| formula | space group | theory | DOS within ~0.2 eV of EF [states/eV per atom] |
|---|---|---|---|
| trigonal Cd3Se2Te | P-3m1 | MVS | 0.103 |
| hexagonal GaPtZr | P6_3/mmc | r2SCAN+rVV10 | 0.549 |